DFT results

| Formula | Symmetry | Case | Theory | Result |
|---|---|---|---|---|
| SrCu2GeSe4 | Ama2 | - | r2SCAN shifted to the HSE06 gap | refractive index at long wavelengths 2.72; electronic permittivity 7.41; refractive index at 589 nm 3.24; birefringence at long wavelengths 0.171; birefringence at 589 nm 0.401; onset of direct absorption at 1 per μm 1.90 eV |
| ScCuSi | P-62m | holes | HSE06 + SOC | Seebeck coefficient at 900 K (doping 1e+18 per cm³) -14 μV/K; Seebeck coefficient at 900 K (doping 1e+19 per cm³) -14 μV/K; Seebeck coefficient at 900 K (doping 1e+20 per cm³) -14 μV/K; Seebeck coefficient at 900 K (doping 1e+21 per cm³) 4 μV/K |